DFT results

DFT (PBEsol) predicts that As5 P3 Ta4 (No. 1) has a cell volume V of 202.0 Å³ and a number of atoms in the cell of 12. MS0 predicts that Ta3Mo2WB6 (tantalum molybdenum tungsten boride) (No. 5) has a volume of the unit cell of 255.6 Å³ and a number of atoms in the cell of 24.